Computed values

compound  symmetry  functional  remark  result
CeMnTeO6  P-31c  r2SCAN+U  -  total magnetic moment 5.00 μB per formula unit
Cs6Au3Bi  C2/m  GGA-PBE  -  net moment 0.00 μB/formula unit
EuMg5  Cmmm  HSE  not the ground state  total magnetic moment per formula unit 7.28 μB
PuSb  Fm-3m  r²SCAN  other calculations of this phase find no net moment  net magnetic moment 5.01 μB per formula unit
ZrBiH  P-6m2  optB86b-vdW  -  total magnetic moment per formula unit 0.00 μ_B
Na2SrZnBi2  R-3m  HSE  -  magnetic moment 0.00 μB per formula unit
Li2BaPt2  P-3m1  GGA-PBE  -  magnetic moment 0.00 μB/formula unit
MnCuTe2  P-3m1  GGA-PBE  another spin order may be lower  total magnetic moment 4.01 μB/formula unit
MgGaSe2Br  P-3m1  r2SCAN+rVV10  -  net moment per formula unit 0.00 μB
TiNb  P21/m  r²SCAN  -  net moment per formula unit 0.00 μB
cubic Laves phase ZrCo2  -  GGA-PBEsol  -  magnetic moment 0.00 μB/formula unit
SrEu2Bi2  P-3m1  r²SCAN  another spin order may be lower  net magnetic moment 14.0 μB per formula unit